Calculations on CaLaO6V2 in No. 44 with DFT (r2SCAN) yield a net magnetic moment per formula unit of 0.00 μB.
Calculations on RhTi3 in No. 225 with WC (remark: not the ground state) yield a net magnetic moment per formula unit of 1.75 μB.
Calculations on green phase BaCuHo2O5 with r²SCAN+U (remark: in its own antiferromagnetic order; 4f moments left out) yield a net magnetic moment per formula unit of 0.00 μB.
With DFT-PBEsol, we obtain for CoIr3 in I4/mmm a net magnetic moment per formula unit of 0.00 μB.
With HSE06+D3, we obtain for Ba2SiTe4 in P21/m a net magnetic moment per formula unit of 0.00 μB.
Calculations on Al2LuO6Ti in No. 123 with DFT-PBE (remark: another spin order may be lower) yield a net magnetic moment per formula unit of 1.0 μB.
With DFT (r2SCAN), we obtain for Ag2Fe2Y5 in No. 64 a net magnetic moment per formula unit of 0.00 μB.
Calculations on HSi2O3Cl in R3 with optB86b-vdW yield a net magnetic moment per formula unit of 0.00 μB.
With DFT (r2SCAN), we obtain for Fr2Rh3O4 in Fmmm a net magnetic moment per formula unit of 0.00 μB.
Calculations on GeMn5 in No. 65 with DFT-PBEsol (remark: doubtful) yield a net magnetic moment per formula unit of 3.13 μB.
Calculations on La2CuAlO5 in P-6m2 with DFT-PBE yield a net magnetic moment per formula unit of 0.00 μB.
Calculations on Br6SnTh in No. 174 with r²SCAN+rVV10 yield a net magnetic moment per formula unit of 0.00 μB.
Calculations on B8Zr in No. 139 with DFT (r2SCAN) (remark: the magnetic order is undecided) yield a net magnetic moment per formula unit of 0.21 μB.
Calculations on Cu7Si2 in No. 15 with DFT (r2SCAN) yield a net magnetic moment per formula unit of 0.00 μB.
Calculations on Pd6SiP in Amm2 with DFT (r2SCAN) yield a net magnetic moment per formula unit of 0.00 μB.
With DFT (r2SCAN), we obtain for AlGdSi in No. 187 a net magnetic moment per formula unit of 0.00 μB.
Calculations on rhombohedral F3Ti with hybrid DFT (HSE06) yield a net magnetic moment per formula unit of 1.0 μB.
With r²SCAN+rVV10, we obtain for Er3LiS7Si in No. 173 (remark: 4f moments left out) a net magnetic moment per formula unit of 0.00 μB.
Calculations on Br6Cs2RbY in No. 14 with r²SCAN+rVV10 yield a net magnetic moment per formula unit of 0.00 μB.
With hybrid DFT (HSE06), we obtain for ClCuLaO7V2 in No. 123 (remark: another spin order may be lower) a net magnetic moment per formula unit of 1.00 μB.
With r²SCAN+rVV10, we obtain for Sc2GeSe in R-3m a net magnetic moment per formula unit of 0.00 μB.
With DFT-PBEsol, we obtain for Co4Fe5Ni in No. 123 (remark: another spin order may be lower) a net magnetic moment per formula unit of 21.30 μB.
Calculations on Cs2Cu3CoF12 in C2/m with r²SCAN+U yield a net magnetic moment per formula unit of 2.00 μB.
With r²SCANh, we obtain for B6CeH24Sc in No. 202 (remark: the magnetic order is undecided) a net magnetic moment per formula unit of 1.00 μB.